Simulation summary

Calculations on Y2ZrN3 (space group P-3m1) with DFT-r2SCAN yield a work of adhesion Wad on Al(111) (r2SCAN) of 1.09 J m⁻², an interface energy γ_int with the (111) face of aluminum from r²SCAN of 1.13 J m⁻² and a wetting ratio Wad/2γ with Al(111) (r²SCAN) of 0.58.